LaYZn2Ga2 (space group No. 156) by r2SCAN => shear modulus 54.1 GPa, modulus of elasticity in tension 130 GPa, lateral contraction ratio ν 0.20, ρ 6.39 g/cm^3, bulk modulus 72.2 GPa, universal anisotropy index (5G_V/GR + KV/KR − 6) 0.36
InGaZnO4 glass, Sn dopant on an In site, site-averaged by HSE06 (remark: this method failed its lab check; a learned potential made the glass; often metastable) => (+1/−1) transition level above the valence band 3.14 eV, (+1/−1) transition level below the conduction band -0.45 eV
SrGe2O5 (space group No. 2) by r2SCAN => ωLO,max 831 cm⁻¹
Cu2SiS3 (space group No. 36), -1% [100] uniaxial strain by PBEsol (remark: without LO-TO splitting) => top zone-centre optical mode 546 cm⁻¹
NaPbBiBr6 (space group No. 163) by r2SCAN+rVV10 => magnitude of CQ(Br) 148 MHz, highest nuclear quadrupole resonance frequency of bromine 81.9 MHz
Hf2VGe2 (space group No. 127) by r2SCAN => V/N 17 Å^3/atom
half-Heusler MgPtSb (110) (space group No. 216), MgPtSb termination above MgPtSb by r2SCAN => work function Φ 4.4 eV
La3PN5 (space group No. 140) by HSE06 => calculated band gap in one spin channel 2.88 eV
IrRh2Al3 (space group No. 123) by PBEsol => E_form -1.0 eV atom⁻¹
La3TiP5 (space group No. 193) by r2SCAN => principal EFG component Vzz at the La site -8.19 ×10²¹ V/m², quadrupole asymmetry parameter for lanthanum 0.70, magnitude of CQ(La) 40.8 MHz, highest nuclear quadrupole resonance frequency of lanthanum 8.29 MHz, principal EFG component Vzz at the Ti site -2.72 ×10²¹ V/m², quadrupole asymmetry parameter for titanium 0.00
Pt5Al (space group Cmmm) by r2SCAN => ε″ (interband, 0.5 eV) 85, ε″ (interband, 0.75 eV) 66, ε″ (interband, 1 eV) 49, ε″ (interband, 1.25 eV) 39, ε″ (interband, 1.5 eV) 38, ε″ (interband, 2 eV) 29
RuSn2 (space group I4/mcm) by r2SCAN => N_4d(EF) of Ru in states/(eV·Ru atom) 0.99, N_5s(EF) of Sn in states/(eV·Sn atom) 0.059, N_5p(EF) of Sn in states/(eV·Sn atom) 0.27